DFT results

At the PBE level, SnSi2O6 (C2) shows a unit cell volume (Z = 2) of 267.9 Å³ and a volume per atom of 14.89 Å³.
At the PBEsol level, SiC$_{3}$ (#115) shows a unit cell volume of 31.87 Å³ and a number of formula units Z of 1.
According to r2SCANh, CrTlS$_{2}$ (#166) has a unit-cell volume (hexagonal axes) of 249.1 Å³ and a number of formula units Z of 3.
According to r2SCAN, Pb2Sn2STe3 (Pmmm) has a volume of the unit cell of 254.3 Å³, a number of atoms in the cell of 8 and a volume per atom of 31.79 Å³.
At the r2SCAN level, CrYLaO$_{6}$ (#7) shows a unit cell volume (18 atoms) of 251.5 Å³.
According to vdW-DF3-opt1, rock-salt SnTe (Fm-3m) has a unit cell volume (8 atoms) of 252.7 Å³.
According to PBEsol, CoIr$_{2}$Nb (#40) has a volume of the unit cell of 220.2 Å³ and a number of atoms in the cell of 16.
At the r2SCAN-L level, Bi$_{3}$CuO$_{6}$ (#10) shows a unit-cell volume of 147.1 Å³, a number of formula units Z of 1 and a volume per atom of 14.71 Å³.
At the rVV10 level, Ti$_{3}$Te$_{2}$ (#139) shows a unit cell volume (10 atoms) of 225.1 Å³.
At the HISS level, InPt$_{2}$Fe (#123) (remark: not the ground state) shows a unit-cell volume (Z = 1) of 63.86 Å³.
According to PET-OMAD-S+D3(BJ) (machine-learned potential), Ge2SiN4 (P21/m) has a unit cell volume of 161.8 Å³ and a number of formula units Z of 2.
According to PBEsol, rock-salt PbSe (#225) has a cell volume V of 227.4 Å³, a number of atoms in the cell of 8 and a volume per atom of 28.43 Å³.
According to r2SCAN, Y3P2Se (I4/mmm) has a unit cell volume (Z = 2) of 278.0 Å³.
At the r2SCAN level, NbV$_{4}$C$_{4}$ (#87) shows a unit cell volume of 186.0 Å³, a number of atoms in the cell of 18 and a volume per atom of 10.33 Å³.
At the SevenNet-l3i5 (machine-learned potential) level, TiZrSr$_{2}$O$_{6}$ (#53) shows a unit cell volume (20 atoms) of 267.6 Å³.
At the PBE level, PdPtSi$_{2}$ (#31) shows a conventional cell volume of 121.7 Å³, a number of formula units Z of 2 and a volume per atom of 15.21 Å³.
According to PBEsol, Sn$_{2}$Ca$_{3}$GeTe$_{6}$ (#1) has a cell volume V (12 atoms) of 367.4 Å³.
At the MACE-MPA-0 (machine-learned potential) level, Al$_{3}$InAs$_{2}$Sb$_{2}$ (#156) shows a conventional cell volume of 222.6 Å³, a number of atoms in the cell of 8 and a volume per atom of 27.83 Å³.
At the PET-OMAD-S (machine-learned potential) level, Ca3RhGa3Ge2 (P-62m) shows a cell volume of 175.7 Å³, a number of formula units Z of 1 and a volume per atom of 19.52 Å³.
At the MACE-MPA-0 (machine-learned potential) level, Ba2SrTi3O9 (P3m1) shows a volume of the unit cell (15 atoms) of 196.5 Å³.
At the HSE06 level, Na2ZnS2 (P42/mcm) shows a conventional cell volume (Z = 2) of 209.5 Å³.
According to r2SCAN+rVV10, AgTl$_{2}$CsCl$_{4}$ (#63) has a cell volume V of 1034 Å³ and a number of formula units Z of 4.
At the PBEsol level, AgP$_{2}$ (#14) shows a cell volume of 219.8 Å³ and a number of formula units Z of 4.
At the r2SCAN level, Ti$_{2}$Gd$_{2}$O$_{7}$ pyrochlore shows a cell volume V (Z = 8) of 1054 Å³ and a volume per atom of 11.98 Å³.